fluorite-type AuGa₂ / WC / density of states within about 0.2 eV of the Fermi energy 0.311 states/eV per atom / mean Fermi velocity ⟨vF⟩ 11.25 10⁵ m/s